{"compound": "CaS", "space_group": "R3m, no. 160", "method": "PET-MAD-S 1.6 (machine-learned potential)", "lattice thermal conductivity (κ_xx + κ_yy + κ_zz)/3 at 300 K [W m-1 K-1]": 11.34, "κ_lat ⊥ c at 300 K [W m-1 K-1]": 11.62, "c-axis κ_lat at 300 K [W m-1 K-1]": 10.77, "isotopically pure lattice thermal conductivity κ_pure at 300 K, averaged over x, y and z [W m-1 K-1]": 11.81}